{"formula": "GdY2Ag3In3", "sg": "Amm2", "xc": "GGA-PBEsol", "maximum first-shell In–neighbour separation r_max [Å]": 3.433}
{"formula": "In2Ir", "sg": "C2/m, #12", "case": "(001) biaxial strain, ε = +3%", "xc": "r²SCAN", "maximum first-shell In–neighbour separation r_max [Å]": 3.326, "lattice strain Δd/d_0 of the (001) planes [%]": -3.501}